Simulation summary

Mn2TiP12 [C2/c] was studied in r2SCAN, where its states at the Fermi level equals 0.12 per eV per atom.
Within r2SCAN, ScCo2B4 [Immm] is found to have a states at the Fermi level of 0.35 per eV per atom.
Within r2SCAN, In3Ca8 [P-1] is found to have a states at the Fermi level of 0.32 per eV per atom.
Within r2SCAN, Sn3Au5Ca4 [Cm] is found to have a states at the Fermi level of 0.36 per eV per atom.
Hf2PtGe2 [C2/m] was studied in r2SCAN, where its states at the Fermi level equals 0.29 per eV per atom.
Within r²SCAN+rVV10, Cu5Si2Te7 [C2] is found to have a states at the Fermi level of 0.32 per eV per atom.
Within r2SCAN, BiIn6Mg2 [C2/m] is found to have a states at the Fermi level of 0.43 per eV per atom.
Within r²SCAN+rVV10, AgNa6Br8 [Fm-3m] is found to have a states at the Fermi level of 0.35 per eV per atom.
SrScIn2 [P4/mmm] was studied in r2SCAN, where its states at the Fermi level equals 0.58 per eV per atom.
Within r2SCAN, Al2Co3Sc [P-3m1] is found to have a states at the Fermi level of 0.35 per eV per atom.
Within r2SCAN, Cu4LaP2 [R-3m] is found to have a states at the Fermi level of 0.17 per eV per atom.
Within r2SCAN, Ga2CuPdLa [P4/nmm] is found to have a states at the Fermi level of 0.66 per eV per atom.
Within r2SCAN, CaLa2Rh4Sb3 [P-4m2] is found to have a states at the Fermi level of 0.51 per eV per atom.
Within r2SCAN, Rh9CrMg2 [P4/mmm] is found to have a states at the Fermi level of 0.91 per eV per atom.
Cr2O13P3 [P2_1/c] was studied in r²SCAN+U, where its states at the Fermi level equals 0.14 per eV per atom.
Within r2SCAN, Ta5Ru6Pd [Immm] is found to have a states at the Fermi level of 0.48 per eV per atom.
Ir2Nd5 [C2/c] was studied in r2SCAN, where its states at the Fermi level equals 0.95 per eV per atom.
Ag3Pd3Sc2 [P6_3/mmc] was studied in r2SCAN, where its states at the Fermi level equals 0.47 per eV per atom.
Within r2SCAN, ZnIrCo [I4mm] is found to have a states at the Fermi level of 0.39 per eV per atom.
Ta2PtTe7 [C2/m] was studied in r²SCAN+rVV10, where its states at the Fermi level equals 0.15 per eV per atom.
Pt5Rh2 [C2/m] was studied in r2SCAN, where its states at the Fermi level equals 1.24 per eV per atom.
Ti3CuAl2N [Fd-3m] was studied in r2SCAN, where its states at the Fermi level equals 0.65 per eV per atom.
Within r2SCAN, Al2AuNi3Hf2 [P3m1] is found to have a states at the Fermi level of 0.23 per eV per atom.
Within r2SCAN, Pd12Y3Ca [P4/mmm] is found to have a states at the Fermi level of 0.49 per eV per atom.
BaK2Rb3Br6 [C2/m] was studied in r²SCAN+rVV10, where its states at the Fermi level equals 0.30 per eV per atom.
AlAg2Mg4 [R-3m] was studied in r2SCAN, where its states at the Fermi level equals 0.32 per eV per atom.
Al20V2Th [Fd-3m] was studied in r2SCAN, where its states at the Fermi level equals 0.34 per eV per atom.
Zr3GeN [Cmcm] was studied in r2SCAN, where its states at the Fermi level equals 0.44 per eV per atom.
Within r2SCAN, Ru6Sr4O18Cl [I23] is found to have a states at the Fermi level of 0.20 per eV per atom.
Within r2SCAN, Hf2Al [P63/mmc] is found to have a states at the Fermi level of 0.77 per eV per atom.
AlIn2Ag4Sr [R-3m] was studied in r2SCAN, where its states at the Fermi level equals 0.32 per eV per atom.
CaY3Mg4 [P4/mmm] was studied in r2SCAN, where its states at the Fermi level equals 0.74 per eV per atom.